{"formula": "orthorhombic α-copper(I) thiocyanate", "xc": "PBE", "unit cell volume [Å³]": 537.9, "number of formula units Z": 8}